Computed values

## HfRuI2Br4 (C2/m)
rVV10 results
remark: doubtful: the cell and its end members may not have kept one structure
energy of mixing from HfRuI6 and HfRuBr6 in the P-31m structure: 2.362 meV/atom